Simulation summary

LiCuAl2Se4 (#82) by r2SCANh -> formation energy from the elements -1.06 eV per atom